PET-OMat-S (machine-learned potential) predicts that Zr2TiNiSi4 in Pm has a cell volume V (8 atoms) of 125.0 Å³.